Calculated properties

orthorhombic Ti₅Sn₂Sb (titanium tin antimonide) (Pbam, orthorhombic) | DFT-r2SCAN | energy above the hull (EAH) 90 meV per atom | cohesive energy per atom 4.43 eV per atom | DOS at the Fermi level 0.61 per eV per atom | bare electronic specific heat coefficient γ 11.60 mJ/(mol K²) | D_calc 6.64 g/cm^3 | spin-orbit-corrected formation energy per atom -0.369 eV per atom
tetragonal Ta₂ZrVN₄ (tantalum zirconium vanadium nitride) (P4mm, tetragonal) | PBEsol+DMFT (remark: not the ground state) | Sommerfeld coefficient γ 17.600 mJ/(mol K²)